Calculated properties

Formula; Symmetry; Theory; Field gradient Vzz (Sn) [×10²¹ V/m²]; Field gradient's asymmetry (Sn)
monoclinic K₃CeSn₂Se₆; C2/m, monoclinic; r²SCAN+rVV10; -0.26; 0.04